Computed values

1. Ca2BiH (calcium bismuth hydride) in P4/nmm: DFT (r2SCAN) (remark: without LO-TO splitting) highest Γ-point phonon frequency 968 cm^-1
2. Sn4S5Te3 in P3m1: rVV10 (remark: without LO-TO splitting) highest Γ-point phonon frequency 294 cm^-1
3. Y2GaAl in P4/mmm: DFT (PBEsol) (remark: without LO-TO splitting) highest Γ-point phonon frequency 234 cm^-1
4. Ca4Au2AsP in P2/m: DFT (PBEsol) (remark: without LO-TO splitting) highest Γ-point phonon frequency 257 cm^-1
5. perovskite strontium tantalum oxynitride: DFT (r2SCAN) (remark: has imaginary modes; without LO-TO splitting) highest Γ-point phonon frequency 916 cm^-1
6. Ba3SnP3 (barium tin phosphide) in P21/c: r2SCAN+rVV10 (remark: without LO-TO splitting) highest Γ-point phonon frequency 332 cm^-1
7. CuMgMn3O8 in Cm: r2SCAN+U (remark: without LO-TO splitting) highest Γ-point phonon frequency 690 cm^-1
8. Ba2TiSe3S in Immm: r2SCAN+rVV10 (remark: has imaginary modes; without LO-TO splitting) highest Γ-point phonon frequency 275 cm^-1
9. double perovskite MgLa2GeO6, at 15 GPa: PET-OMAD-S (machine-learned potential) (remark: without LO-TO splitting) highest Γ-point phonon frequency 780 cm^-1
10. Ge3AsP2 in C2/m: r2SCAN+rVV10 (remark: without LO-TO splitting) highest Γ-point phonon frequency 375 cm^-1
11. InGa3PAs3 in R3m, +2% uniaxial strain along [1-100]: DFT (r2SCAN) (remark: without LO-TO splitting) highest Γ-point phonon frequency 333 cm^-1
12. CdHgZn2S4 (cadmium mercury zinc sulfide) in R3m: Stillinger-Weber (force field) (remark: without LO-TO splitting) highest Γ-point phonon frequency 451 cm^-1
13. hexagonal InGaO3 in P63/mmc: DFT (PBEsol) (remark: without LO-TO splitting) highest Γ-point phonon frequency 650 cm^-1
14. Hf4RuAl in I422: hybrid DFT (HSE06) (remark: without LO-TO splitting) highest Γ-point phonon frequency 343 cm^-1
15. W-Cu-Al compound WCu3Al2 in P63/mmc: EAM (force field) (remark: doubtful: it relaxed to a cell whose proportions differ from the given one's by over 8%; without LO-TO splitting) highest Γ-point phonon frequency 285 cm^-1
16. Fe-Co-Pd-Mn compound Fe3CoPdMn in P3m1: PET-OMat-S (machine-learned potential) (remark: without LO-TO splitting) highest Γ-point phonon frequency 259 cm^-1
17. Cs2RbZn12As9 (cesium rubidium zinc arsenide) in Cmmm: PET-MAD-S 1.6 (machine-learned potential) (remark: without LO-TO splitting) highest Γ-point phonon frequency 234 cm^-1
18. cesium aluminum molybdate in P-3m1: DFT (r2SCAN) (remark: has imaginary modes; without LO-TO splitting) highest Γ-point phonon frequency 1015 cm^-1
19. Co2Ge2Si in P-3m1: hybrid DFT (HSE06) (remark: without LO-TO splitting) highest Γ-point phonon frequency 319 cm^-1
20. SrAg2Se2 (strontium silver selenide) in P-3m1: r2SCAN+rVV10 (remark: without LO-TO splitting) highest Γ-point phonon frequency 169 cm^-1
21. copper(II) orthovanadate in P-1: DFT (PBEsol) (remark: doubtful: it relaxed to a cell whose proportions differ from the given one's by over 8%; without LO-TO splitting) highest Γ-point phonon frequency 888 cm^-1
22. TaO2 in P42/mnm, on the lattice of VO2: DFT (PBEsol) (remark: without LO-TO splitting) highest Γ-point phonon frequency 975 cm^-1
23. rock-salt tin monoselenide in Fm-3m, +2.4% uniaxial strain along [110]: DFT (LDA) (remark: doubtful; without LO-TO splitting) highest Γ-point phonon frequency 46 cm^-1
24. Au-In-Al compound Au2InAl3 in P-4m2: hybrid DFT (HSE06) (remark: without LO-TO splitting) highest Γ-point phonon frequency 274 cm^-1
25. Mg2AgAlSe4 (magnesium silver aluminum selenide) in I-42m: hybrid DFT (HSE06) (remark: without LO-TO splitting) highest Γ-point phonon frequency 359 cm^-1
26. InGa2Al3As6 in P3m1: DFT (PBEsol) (remark: without LO-TO splitting) highest Γ-point phonon frequency 373 cm^-1
27. CoMnCr4S8 (cobalt manganese chromium sulfide) in F-43m: DFT (r2SCAN) (remark: without LO-TO splitting) highest Γ-point phonon frequency 372 cm^-1
28. Ba-Sr-Sn compound BaSrSn in Pnma: DFT (r2SCAN) (remark: without LO-TO splitting) highest Γ-point phonon frequency 122 cm^-1
29. CdPd2Cu in Fm-3m: hybrid DFT (HSE06) (remark: without LO-TO splitting) highest Γ-point phonon frequency 187 cm^-1
30. MgCd2Se3 in P3m1: DFT (r2SCAN) (remark: without LO-TO splitting) highest Γ-point phonon frequency 316 cm^-1
31. GeAsS in Pnna: r2SCAN+rVV10 (remark: without LO-TO splitting) highest Γ-point phonon frequency 416 cm^-1
32. Li2VBr4 in Cmmm: r2SCAN+U (remark: without LO-TO splitting) highest Γ-point phonon frequency 317 cm^-1